{"formula": "(101) Pt₄PdS₅ surface", "sg": "Cccm", "xc": "r2SCAN", "surface energy σ [J/m^2]": 1.1}
{"formula": "Ir₂NiMn", "sg": "P4/mmm", "xc": "r²SCAN + spin-orbit coupling", "orbital magnetic moment of manganese with spins along c [μ_B]": 0.055, "orbital magnetic moment of nickel with spins along c [μ_B]": 0.010, "Mn orbital moment for magnetization along the a axis [μ_B]": 0.089, "Ni orbital moment for magnetization along the a axis [μ_B]": 0.024}
{"formula": "MgAgF₅", "sg": "P1̄", "xc": "r2SCAN", "bulk modulus [GPa]": 39}
{"formula": "GaIr₂W", "sg": "P4/mmm", "case": "on the lattice of TaIr2Ga", "xc": "HSE06", "electronic density of states near the Fermi level (within about 0.2 eV) [states/eV per atom]": 0.191, "⟨vF⟩ [10⁵ m/s]": 9.860}